Simulation summary

VRuGa (I4mm, No. 107) / PBEsol / resistivity at 300 K: 22.8 μΩ cm
HfRh2Cu (Fm-3m, No. 225) / PBEsol / resistivity at 300 K: 41.5 μΩ cm
Tb3Pd4As4 (Immm, No. 71) / r2SCAN / resistivity at 300 K: 81.5 μΩ cm
Sc4Sn2CN (P-3m1) / PBEsol + SOC / resistivity at 300 K: 19.0 μΩ cm
SrCa2Au (P4mm, No. 99) / PBEsol / resistivity at 300 K: 16.7 μΩ cm
SmPdZn (P-62m) / r2SCAN / resistivity at 300 K: 54.0 μΩ cm
Ti3Ta3Si4 (Amm2, No. 38) / PBEsol / resistivity at 300 K: 25.2 μΩ cm
Heusler Co2VSi / PBEsol / resistivity at 300 K: 65.0 μΩ cm
Hf3ZrCN2 (I4mm, No. 107) / r2SCAN / resistivity at 300 K: 39.2 μΩ cm
VWMo (I4mm, No. 107) / PBEsol + SOC / resistivity at 300 K: 4.2 μΩ cm
HfZrN (Pmn2_1, No. 31) / PBEsol / resistivity at 300 K: 27.7 μΩ cm
CaRhAl4Si2 (P4/mmm, No. 123), cell parameters taken from SrRhAl4Si2 / r2SCAN / resistivity at 300 K: 29.1 μΩ cm
La2Au3GaAl4 (P-4m2, No. 115) / PBEsol + SOC / resistivity at 300 K: 23.0 μΩ cm
YAl2Si2 (P-3m1, No. 164) / r2SCAN / resistivity at 300 K: 15.0 μΩ cm
Zr4N5 (C2/m, No. 12) / r2SCAN / resistivity at 300 K: 90.7 μΩ cm
ScHf4C5 (I4/m, No. 87) / r2SCAN / resistivity at 300 K: 9.3 μΩ cm